DFT results

* MnTiTeO6 [P-31c], T = 600 K: r²SCAN+U wavenumber below which modes carry 50% of the heat in a polycrystal with 100 nm grains 82 cm⁻¹, wavenumber below which modes carry 90% of the heat in a polycrystal with 100 nm grains 311 cm⁻¹